When Pt2Fe2NiSi2 (Cm) is calculated with r²SCAN, the conventional cell volume (14 atoms) is 180.4 Å³.
When Ti2TeS3 (Pm) is calculated with r2SCAN+rVV10, the conventional cell volume (6 atoms) is 130.4 Å³.
We ran DFT-LDA on C1 Mg1 N2 (R-3m) and found that its conventional cell volume (hexagonal axes) is 127.7 Å³ and its number of atoms in the cell is 12.
When Fe1 Ga1 Mn6 N2 (Fm-3m) is calculated with r²SCAN, the conventional cell volume is 484.4 Å³, the number of atoms in the cell is 40 and the volume per atom is 12.11 Å³.
When Cr2F5 (P-1) is calculated with r2SCAN+U, the conventional cell volume (14 atoms) is 197.5 Å³.
When S1 Sb2 Te2 (R3m) is calculated with SevenNet-0+D3(BJ) (machine-learned potential), the conventional cell volume (hexagonal axes) is 432.8 Å³ and the number of atoms in the cell is 15.
When BaSrZnTe3 (Pnma) is calculated with r2SCAN+rVV10, the conventional cell volume is 822.2 Å³ and the number of formula units Z is 4.
We ran PBEsol+D3 on CdHgZn2Te4 (P-4m2) and found that its conventional cell volume is 237.3 Å³ and its number of formula units Z is 1.
We ran GGA-PBEsol on In2 Sn1 Te1 (I-42d) and found that its conventional cell volume is 574.2 Å³ and its number of formula units Z is 4.
We ran GGA-PBEsol on Ba1 K2 Mg1 O8 P2 (P-3m1) and found that its conventional cell volume (Z = 1) is 183.4 Å³.
When Al1 O3 Y1 (R-3c) is calculated with DFT-LDA, the conventional cell volume (hexagonal axes, Z = 6) is 294.0 Å³.
We ran r²SCAN on Ba1 Cl2 Cu2 O6 Te2 (P21) and found that its conventional cell volume (Z = 2) is 458.1 Å³.
We ran r²SCAN on B1 Ni2 (P-62m) and found that its conventional cell volume (9 atoms) is 78.32 Å³ and its volume per atom is 8.702 Å³.
When BaAs3 (C2/m) is calculated with PET-OMat-S (machine-learned potential), the conventional cell volume (Z = 4) is 467.0 Å³.
When Ba2 O6 Re1 Sc1 (Fm-3m) is calculated with r²SCAN, the conventional cell volume is 544.4 Å³, the number of formula units Z is 4 and the volume per atom is 13.61 Å³.
When Ba5 Hf2 O8 Rb2 (I4mm) is calculated with r2SCAN+rVV10, the conventional cell volume is 859.2 Å³ and the number of atoms in the cell is 34.
When As5 Ga4 In2 P1 (Pm) is calculated with GGA-PBE, the conventional cell volume (12 atoms) is 301.5 Å³ and the volume per atom is 25.12 Å³.
We ran r²SCAN on Fe4 Ga1 Ge1 Ni2 (P-4m2) and found that its conventional cell volume is 93.86 Å³, its number of formula units Z is 1 and its volume per atom is 11.73 Å³.
When L12 TiPt3 (Pm-3m) is calculated with rSCAN, the conventional cell volume is 60.40 Å³ and the number of atoms in the cell is 4.
We ran GGA-PBEsol on Ge2 Mo1 Ta1 V2 (P4mm) and found that its conventional cell volume (6 atoms) is 87.58 Å³.
When LaNi2In2 (C2/m) is calculated with r2SCAN+rVV10, the conventional cell volume (Z = 2) is 202.3 Å³ and the volume per atom is 20.23 Å³.
When Cm2CCl2 (P-3m1) is calculated with r2SCAN+rVV10, the conventional cell volume (5 atoms) is 114.9 Å³.
When Mo1 S3 Se1 W1 (Cm) is calculated with PBE+D3(BJ), the conventional cell volume is 214.9 Å³, the number of formula units Z is 2 and the volume per atom is 17.91 Å³.
When Ge1 Sb1 Se1 (C2/m) is calculated with rev-vdW-DF2, the conventional cell volume (12 atoms) is 339.7 Å³.